Calculated properties

NbAl2C2 (R-3m) by PET-OMAD-S (machine-learned potential) → bulk modulus 157 GPa
K2CeBr2Cl4 (C2/m) by r²SCAN+rVV10 shifted to the HSE06 gap → refractive index in the long-wavelength limit 1.80, ε_∞ 3.25, optical constant n at 589 nm 1.88, double refraction at long wavelengths 0.073, birefringence at a wavelength of 589 nm 0.106, constringence 12
Y3MgAgAu2Cd2 (Amm2) by r2SCAN → principal component of the electric field gradient at the cadmium site -3.21 ×10²¹ V/m², quadrupole asymmetry parameter for cadmium 0.74
Sr2La3Si7 (P-62m) by r2SCAN → ħω_p (intraband, unscreened) 2.17 eV, smallest eigenvalue of the unscreened plasma frequency tensor 1.32 eV, lowest-energy plasmon 13.27 eV, solar energy absorption of an opaque layer 50 %, daylight transmission at 10 nm thickness 26 %, width of the hyperbolic region 0.00 eV
Sn2Se3 (P-3m1) by r2SCAN → average volume per atom 26.9 Å3/atom
Cu6WSiS8 (P63mc) by r²SCAN shifted to the HSE06 gap → refractive index in the long-wavelength limit 2.65, ε_∞ 7.02, optical constant n at 589 nm 2.96, double refraction at long wavelengths 0.010, birefringence at a wavelength of 589 nm 0.003, direct-transition absorption onset at α = 1 × 10⁴ cm⁻¹ 2.29 eV
C4H14F2N2O10P2U2 (100) surface (P-1), outermost layer O, subsurface half a plane of F and H by r²SCAN+rVV10 → Δz of surface O (positive away from the slab center) -0.13 Å
ScZrPd2 (Cmcm) by r2SCAN → E_f -0.77 eV/atom
Y2ScInN4 (Cmmm), -2% uniaxial strain along [010] by PBEsol → minimum optical phonon frequency ω_min at the Γ point (imaginary modes negative) 74.87 1/cm
Sr5Bi2Sb2 (Cmce), (010) surface by r2SCAN → E_surf 0.54 J/m^2
Y3SnN2 (10-10) surface (P63/mmc) by r2SCAN → E_surf 1.11 J/m^2
Na(111) (Im-3m) deposited on MoSe2(0001) (P63/mmc) by r²SCAN+rVV10 → smallest cross-interface atomic separation 2.93 Å, interfacial dipole shift -1.74 eV
CuNiO2 (C2/m), -1% biaxial strain in the (001) plane by r2SCAN (remark: doubtful) → largest Cu–ligand distance in the first coordination shell 1.961 Å, perpendicular strain ε_⊥ along the (001) normal 0.837 %
orthorhombic Sr2Si (Pnma) by r2SCAN → aa component of the lattice thermal conductivity tensor at room temperature (BTE with r2SCAN force constants) 1.40 W m-1 K-1, b-axis κ_l at room temperature obtained by solving the BTE with the r²SCAN functional 1.66 W m-1 K-1, κ_L along c at room temperature (r2SCAN-BTE) 1.53 W m-1 K-1, r2SCAN BTE mean free path Λ_50 at 50% thermal conductivity accumulation at room temperature 16.2 nm, directionally averaged lattice thermal conductivity κ_l at room temperature for a monoisotopic composition (Peierls–Boltzmann equation, r2SCAN) 1.54 W m-1 K-1, four-phonon contribution to the total scattering rate of heat-carrying phonons at room temperature (BTE, r2SCAN) 9.0 %
LiHgBiF6 (P3), +1% uniaxial strain along [0001] by r2SCAN (remark: without LO-TO splitting) → maximum zone-center phonon frequency (no LO-TO splitting) 415 1/cm
Mg3ZnO4 (Pmmm), point defect F(O), site 2s at 0.5 0 0.24, in the growth that favours it most by r²SCAN with HSE06 band edges (remark: further charges may be stable) → formation energy (charge +1, Fermi level at VBM) -2.11 eV, formation energy (charge -1, Fermi level at VBM) 7.85 eV
LaAgAl2Si (Imm2) by r2SCAN → mean La Bader volume 22.8 Å^3, mean Ag Bader volume 23.4 Å^3, mean Al Bader volume 14.0 Å^3, mean Si Bader volume 26.7 Å^3
ErZnGa (P63/mmc) by r2SCAN → average volume per atom 19.4 Å3/atom
ZrIrPtZn (I-4m2) by r2SCAN → total DOS at the Fermi energy calculated with SOC 0.30 per eV per atom, spin-orbit-corrected cohesive energy E_coh 5.49 eV/atom
Hf2TaAlB8 (P6/mmm) by r2SCAN → average volume per atom 9.3 Å3/atom
GdBiI6 (C2) by HSE06 → theoretical band gap of the monolayer 3.84 eV
La2Pd2Te (P4/mbm) by r²SCAN+rVV10 → Re ε_r at 633 nm wavelength 1.5, absorptive part ε_2 of the complex permittivity for 633 nm light 17
MgCuVO4 (Cmcm) by PBEsol → direction-averaged optical dielectric constant 5.840, direction-averaged n(0) 2.417
Ca5Zn2 (C2/c) by r2SCAN → principal component of the electric field gradient at the zinc site -2.07 ×10²¹ V/m², magnitude of the Zn quadrupole coupling constant 6.10 MHz, frequency of the uppermost Zn NQR line 1.65 MHz
Cs2MgBrClI2 (Immm) by PBEsol → VRH shear modulus G 5.85 GPa, VRH Young's modulus 15.63 GPa, Poisson's ratio (Hill) 0.337, aggregate compressional wave velocity V_P 2.383 km/s, S-wave velocity of the polycrystalline material 1.183 km/s
Y2RuGe (Amm2) by r2SCAN → resistivity–mean free path product along the worst axis 39.1 ×10⁻¹⁶ Ω m²
Al2Ge2O7 (P21/c) by r2SCAN → conduction-band effective mass 0.40 m_0
NH4FePO4·H2O (Pc) by r²SCAN+U+rVV10 → second-order elastic constant C46 2.7 GPa
Co2MnSi(110) (Fm-3m)/YScO3(100) (Pnma) by r²SCAN+rVV10 with HSE06 band edges (remark: this method failed a lab check: a barrier's change between two metals on one substrate) → n-type SBH 2.77 eV, p-type SBH 3.53 eV
WGeSi (F222) by r2SCAN → D_calc 11.08 g/cc, mean nearest-neighbour distance 2.625 Å, lattice parameter along the a axis 4.661 Å, unit cell dimension b 8.102 Å, unit cell dimension c 9.038 Å, average W-site bond length (10 nearest neighbors) 2.672 Å
RbY21Ni14Si14Cl14 (P-6) by r²SCAN+rVV10 → average volume per atom 23.2 Å3/atom
V7Ga3H2 (Cmmm) by r2SCAN → V 3d partial density of states at the Fermi level per eV per V atom 0.73, Ga 4s partial density of states at the Fermi level per eV per Ga atom 0.012, Ga 4p partial density of states at the Fermi level per eV per Ga atom 0.13, H 1s partial density of states at the Fermi level per eV per H atom 0.003